{"compound": "Ba₈RhAu₃", "space_group": "C222", "method": "r2SCAN", "Ba 5p electron count per atom (filled states)": 6.0, "normalized first moment of the occupied Ba 5p projected density of states about E_F [eV]": -14.45, "Rh 4d electron count per atom (filled states)": 9.1, "normalized first moment of the occupied Rh 4d projected density of states about E_F [eV]": -1.92, "Au 5d electron count per atom (filled states)": 9.8, "normalized first moment of the occupied Au 5d projected density of states about E_F [eV]": -4.89}